DFT results

Compound	Symmetry	Method	RPA underestimation of the cohesive energy [eV per atom]
Ba3As2P	P-62m	derived from diffusion Monte Carlo on cohesion (with LDA's fixed nodes) and from the RPA on formation and cohesion (on r²SCAN's orbitals)	0.08
NaSbP2S6	P21	derived from diffusion Monte Carlo on cohesion (with LDA's fixed nodes) and from the RPA on formation and cohesion (on r²SCAN's orbitals)	0.13
Ba2SrC3O9	P63mc	derived from diffusion Monte Carlo on cohesion (with LDA's fixed nodes) and from the RPA on formation and cohesion (on r²SCAN's orbitals)	0.28
Si4ON5H	Cm	derived from diffusion Monte Carlo on cohesion (with LDA's fixed nodes) and from the RPA on formation and cohesion (on r²SCAN's orbitals)	0.27